Computed values

compound & symmetry & functional & p-type Fermi surface complexity factor Nv*K* from G0W0 & hole mass mh at the G_0W_0 level (min. over directions) [m_e] & maximum directional hole effective mass (G₀W₀) [m_e] & assured hole complexity factor (G0W0) & assured m*_DOS,h (G₀W₀) [m_e] \\
\hline
La₃BiO₆ & R-3 & G₀W₀@r²SCAN & 2.8 & 1.75 & 3.46 & 2.8 & 4.45 \\